Simulation summary

CdZnSSe (space group Pm) was studied in r2SCAN+D3(BJ), where its volume of the unit cell equals 188.3 Å³, its number of formula units Z equals 2 and its volume per atom equals 23.54 Å³.
Within r2SCAN, Au6 Ti1 (space group Pnma) is found to have a unit cell volume (Z = 4) of 481.0 Å³.
Within LDA, alpha-SnO (space group P4/nmm) is found to have a cell volume of 66.56 Å³ and a number of formula units Z of 2.
Cu1 Zn5 (space group Cm) was studied in r2SCAN, where its unit cell volume (Z = 2) equals 161.3 Å³.
Within r2SCAN, C1 La1 Mn3 (space group R-3m) is found to have a unit cell volume (hexagonal axes, Z = 3) of 232.3 Å³.
In3Ga5Al2Sb10 (space group Pm) was studied in PET-OMAD-S (machine-learned potential), where its cell volume V (20 atoms) equals 607.4 Å³.
Rh1 Sn2 (space group Fm-3m) was studied in PBEsol, where its volume of the conventional unit cell equals 252.5 Å³ and its number of formula units Z equals 4.
Within PET-OMat-S (machine-learned potential), C1 Sn1 Ti1 V1 (space group P3m1) is found to have a unit cell volume (Z = 1) of 69.51 Å³.
Within r2SCAN, Cu3 Pd2 Pt3 (space group C2/m) is found to have a unit cell volume (16 atoms) of 223.2 Å³.
Pb4 Se5 Sn1 (space group R-3m) was studied in GFN1-xTB (tight binding), where its unit-cell volume (hexagonal axes, 30 atoms) equals 755.7 Å³.
Within SevenNet-0 (machine-learned potential), Au1 Hf2 Ni1 (space group P4mm) is found to have a conventional cell volume (4 atoms) of 72.10 Å³.
Within r2SCAN, Pb8 S3 Se5 (space group Pm) is found to have a conventional cell volume (16 atoms) of 456.3 Å³ and a volume per atom of 28.52 Å³.
MnNpSn2S5 (space group Cmc21) was studied in r2SCAN+rVV10, where its volume of the conventional unit cell equals 882.7 Å³ and its number of atoms in the cell equals 36.
LaCu5S4 (space group P2/m) was studied in PBE, where its volume of the unit cell (10 atoms) equals 181.1 Å³.
Cs3Cu2AuZr3N6 (space group C222) was studied in PBE, where its cell volume (30 atoms) equals 637.4 Å³.
Within LDA, B1 PbS is found to have a unit cell volume (Z = 4) of 200.4 Å³ and a volume per atom of 25.05 Å³.
Ti1 W5 (space group P-3m1) was studied in HSE06, where its unit-cell volume equals 94.19 Å³ and its number of atoms in the cell equals 6.
S3 Sn1 Zr1 (space group Pnma) was studied in PBE, where its unit-cell volume equals 509.6 Å³ and its number of atoms in the cell equals 20.
ScAlN2 (space group Pna21) was studied in PBEsol, where its unit-cell volume equals 190.4 Å³ and its number of formula units Z equals 4.
Within r2SCAN, cubic perovskite YAlO₃ is found to have a volume of the unit cell of 49.91 Å³ and a number of formula units Z of 1.
ZrMo2O8 (space group Pmn21) was studied in r2SCANh, where its volume of the unit cell equals 395.8 Å³ and its number of atoms in the cell equals 22.
Within PET-OMat-S (machine-learned potential), S1 Te2 Zn3 (space group Imm2) is found to have a unit cell volume of 313.7 Å³, a number of formula units Z of 2 and a volume per atom of 26.14 Å³.
Within PBEsol, Al5 Ir1 Ni2 Pt2 (space group Cm) is found to have a volume of the unit cell of 286.6 Å³ and a number of atoms in the cell of 20.
Rb2PtC2 (space group P-3m1) was studied in PET-OMAD-S (machine-learned potential), where its unit-cell volume (5 atoms) equals 128.0 Å³.